1. La8Ga2Al (C2/m): DFT (r2SCAN) volume-normalized absorption cross section of a small nanosphere in water (400–700 nm) 15 μm²/μm³, volume-normalized absorption cross section of a small nanosphere in water (700–1350 nm) 3.8 μm²/μm³
2. BaCoGa₃ (Pm-3m, no. 221): DFT (r2SCAN) unscreened Drude ħω_p 1.96 eV, lowest plasmon frequency 12.60 eV, percentage of solar radiation absorbed by an opaque slab 49 %, T_vis of a 10 nm film 21 %, mean imaginary part of the interband dielectric function from 800 to 2500 nm 26
3. Sr₂Hf₇O₁₆ (R-3, no. 148): DFT (r2SCAN) ⟨q_Bader⟩(Sr) 1.62 e, ⟨q_Bader⟩(Hf) 2.72 e, ⟨q_Bader⟩(O) -1.39 e
4. Ba₂La₂O₅ (Pnma, no. 62), conduction electrons: HSE06 + spin-orbit coupling thermoelectric power at 600 K and a carrier density of 1e+18 cm⁻³ -497 uV/K, thermoelectric power at 600 K and a carrier density of 1e+19 cm⁻³ -301 uV/K, thermoelectric power at 600 K and a carrier density of 1e+20 cm⁻³ -126 uV/K
5. CoTi₅N₆ (C2/m, no. 12): DFT (r2SCAN) net magnetic moment μ 0.00 μB per atom
6. LaPS (Pnma, no. 62): r2SCAN + spin-orbit coupling (remark: The undoped crystal's own electrons and holes change the coefficient by 10 μV/K or more up to 10¹⁹ per cm³ at 600 K and up to 10²⁰ at 900 K, and the second set's often at heavier doping and lower temperature too. Those values, of which some even have their sign reversed, hang on the gap, and on giving electrons and holes the same relaxation time. r2SCAN usually makes a gap too narrow. HSE06 gives these bands a gap of 0.73 eV) relaxation-time-normalized electrical conductivity of the undoped crystal parallel to the c axis at 300 K 0.00020 ×10¹⁸ per Ω m s, relaxation-time-normalized electrical conductivity of the undoped crystal parallel to the c axis at 600 K 0.053 ×10¹⁸ per Ω m s, relaxation-time-normalized electrical conductivity of the undoped crystal parallel to the c axis at 900 K 0.39 ×10¹⁸ per Ω m s
7. C₁₃H₁₁N₃O₂ (Cc, no. 9): hybrid DFT (HSE06) calculated Eg (direct) 2.19 eV, calculated fundamental gap including spin–orbit effects 2.19 eV
8. ZnGeN2 (P21/c), electrons: HSE06 + spin-orbit coupling thermoelectric power at 300 K and a carrier density of 1e+18 cm⁻³ -304 uV/K, thermoelectric power at 300 K and a carrier density of 1e+19 cm⁻³ -129 uV/K, thermoelectric power at 300 K and a carrier density of 1e+20 cm⁻³ -34 uV/K
9. La₃Ni₄ (Immm, no. 71): DFT (r2SCAN) spectral width of the indefinite-permittivity range 0.00 eV, mean imaginary part of the interband dielectric function from 800 to 2500 nm 35
10. Bi14O16(SeO4)5 (C2), N on O's site, site 4c at 0.19 0.76 0.95, in equilibrium with the phases into which the crystal would decompose: r2SCAN with HSE06 band edges formation energy with the Fermi level at midgap 4.35 eV
11. MgHfPd₂ (Fm-3m, no. 225): BLYP average DOS within approximately ±0.2 eV of the Fermi level 0.629 states/eV per atom, mean Fermi speed 5.840 10⁵ m/s, Hill-averaged shear modulus GH 37.75 GPa, polycrystalline Young's modulus (Hill) 102.6 GPa, elastic stiffness c11 160.8 GPa, elastic stiffness c12 100.8 GPa
12. Hf₈Rh₂AgAu (I4/mmm, no. 139): HSEsol average DOS within approximately ±0.4 eV of the Fermi level 0.440 states/eV per atom, mixing enthalpy with respect to P4/mmm Hf₄RhAu and P4/mmm Hf₄RhAg -1.798 meV atom⁻¹
13. Ni₁₈SiSb₁₇ (P-62m, no. 189): DFT (r2SCAN) modulus of rigidity (G) 57 GPa, tensile modulus 148 GPa
14. Ba₂VS₄ (I4/mmm, no. 139): DFT (r2SCAN) enthalpy of formation -1.82 eV per atom
15. Ca2AgIrO6 (P1): DFT (r2SCAN) VB1–VB2 splitting in the spin channel of the VBM 0.10 eV
16. Ca₂Ni₃GaGe₄ (P-4m2, no. 115): DFT (r2SCAN) ε1 at 633 nm -1.2, imaginary part of the dielectric function at 633 nm 13
17. Sc₂RuIn (P4/mmm, no. 123): DFT (r2SCAN) enthalpy of formation -0.66 eV per atom
18. RuPb (Pm-3m, no. 221), with the lattice vectors of RuSn: hybrid DFT (HSE06) (remark: without LO-TO splitting) highest-frequency Γ mode without LO–TO splitting 176 1/cm
19. rhombohedral ferric sulphate: hybrid DFT (HSE06) calculated Eg (direct) 3.74 eV
20. La₂ZnPdO₆ (P2₁/c, no. 14), V_La, in equilibrium with the host's decomposition products: r2SCAN with HSE06 band edges formation energy with the Fermi level at midgap 4.41 eV
21. InAsSe₃ (Cmc2₁, no. 36): r2SCAN and r2SCAN+rVV10 (remark: signs depend on the cell's orientation) Pockels coefficient r51 -17.3 pm/V, Pockels coefficient r33 8.68 pm/V, Pockels coefficient r13 -4.38 pm/V, Pockels coefficient r23 2.41 pm/V, Pockels coefficient r42 1.77 pm/V
22. Ba3Cd2Sb2F4 (I4/mmm): r2SCAN+rVV10 atomic volume 23.9 Å3/atom
23. MgIn2Te4 (I-4), at 600 K: r2SCAN+rVV10 median phonon MFP for thermal transport 30 nm, κ-weighted median phonon speed 1.5 km/s, τ_median of heat-conducting phonons 17 ps
24. CaAgBi (P6₃/mmc, no. 194): r2SCAN+rVV10 enthalpy of formation -0.61 eV per atom
25. Tl₂HgGeTe₄ (I-42m, no. 121), conduction electrons: r2SCAN + spin-orbit coupling (remark: The undoped crystal's own electrons and holes change the coefficient by 10 μV/K or more up to 10¹⁸ per cm³ at 300 K, up to 10¹⁹ at 600 K and up to 10²⁰ at 900 K, and the second set's often at heavier doping and lower temperature too. Those values hang on the gap, and on giving electrons and holes the same relaxation time. r2SCAN usually makes a gap too narrow. HSE06 gives these bands a gap of 0.32 eV) thermoelectric power at 300 K and a carrier density of 1e+18 cm⁻³ -227 uV/K, thermoelectric power at 300 K and a carrier density of 1e+19 cm⁻³ -177 uV/K, thermoelectric power at 300 K and a carrier density of 1e+20 cm⁻³ -60 uV/K, thermoelectric power at 300 K and a carrier density of 1e+21 cm⁻³ -33 uV/K
26. SrPd₂ (P6₃/mmc, no. 194): DFT (r2SCAN) ε1 at 633 nm 0.84, imaginary part of the dielectric function at 633 nm 18
27. DyCuSi (P63/mmc): DFT (r2SCAN) bulk elastic modulus 103 GPa
28. P63mc CdS(10-10) on P42/mnm SnO2(110): r2SCAN+rVV10 work of separation 1.21 J/m², closest atomic contact across the interface 2.17 Å, dipole potential step across the interface -0.985 eV
29. K₂O₂ (dipotassium peroxide) (Cmce, no. 64): DFT (LDA) calculated bandgap energy 2.58 eV
30. Sm3SbO7 (Cmcm): DFT (r2SCAN) wavenumber of the most intense infrared band 267 1/cm, IR intensity of the most intense mode 1219 km/mol, infrared intensity sum 9135 km/mol, highest LO frequency of the IR-active modes 718 1/cm
31. EuGe(PO₄)₂ (C2/m, no. 12): DFT (r2SCAN) Eu 5d electron count per atom (filled states) 0.6, occupied Eu 5d band center relative to the valence band maximum -7.41 eV, Eu 4f electron count per atom (filled states) 7.0, occupied Eu 4f band center relative to the valence band maximum -0.09 eV, Ge 4s electron count per atom (filled states) 0.6, occupied Ge 4s band center relative to the valence band maximum -14.25 eV
32. AuInS (P2₁/c, no. 14), V_In: r2SCAN with HSE06 band edges number of unpaired electrons in the +1 charge state 0.00, number of unpaired electrons in the 0 charge state 1, number of unpaired electrons in the -1 charge state 0.00